Calculated properties

vdW-DF2 predicts that NaYbS2 (space group R-3m, rhombohedral) has a volume of the conventional unit cell (hexagonal axes) of 283.2 Å³, a number of atoms in the cell of 12 and a volume per atom of 23.60 Å³.